{"compound": "BaSn2O2(OH)2", "space_group": "No. 11", "system": "Cl replacing O, position 2e, fractional coordinates 0.53, 0.25, 0.36, with the crystal's decomposition phases as atomic reservoirs", "method": "r2SCAN+rVV10 with HSE06 band edges", "defect formation energy at the valence band maximum (q = 0) [eV]": 2.51, "defect formation energy at the valence band maximum (q = -1) [eV]": 3.75}
{"compound": "MgCd2ZnO4", "space_group": "No. 74", "system": "Li replacing Mg, at the chemical potential limit most favorable to the defect", "method": "r2SCAN with HSE06 band edges", "defect formation energy at the valence band maximum (q = +1) [eV]": 1.61, "defect formation energy at the valence band maximum (q = 0) [eV]": 1.58, "defect formation energy at the valence band maximum (q = -1) [eV]": 1.62}